Computed values

According to harmonic phonons in HSE06 (as a correction to r2SCAN's), ordered Hf0.5Zr0.5O2 [P-1] has a vibrational entropy at 298 K (HSE06) of 53.1 J/(mol K), a heat capacity at 298 K in the harmonic approximation (HSE06) of 56.1 J/(mol K), an upper edge divided by lower edge of the lowest-frequency gap in the HSE06 phonon spectrum (set to 1 without a gap) of 1, an ω_max(Γ) (HSE06, no LO-TO splitting) of 766 1/cm, a minimum phonon frequency ω_min from the HSE06 hybrid functional (negative if imaginary, otherwise 0) of 0 1/cm and a minimum Γ-point optical mode frequency with the HSE06 hybrid functional (imaginary modes negative) of 108 1/cm.

At the harmonic phonons in HSE06 (as a correction to r2SCAN's) level, MgAg2GeO4 [I-4] shows a vibrational entropy at 298 K (HSE06) of 212.8 J/(mol K), a heat capacity at 298 K in the harmonic approximation (HSE06) of 157.6 J/(mol K), an upper edge divided by lower edge of the lowest-frequency gap in the HSE06 phonon spectrum (set to 1 without a gap) of 1.02, an ω_max(Γ) (HSE06, no LO-TO splitting) of 780 1/cm, a minimum phonon frequency ω_min from the HSE06 hybrid functional (negative if imaginary, otherwise 0) of 0 1/cm and a minimum Γ-point optical mode frequency with the HSE06 hybrid functional (imaginary modes negative) of 51 1/cm.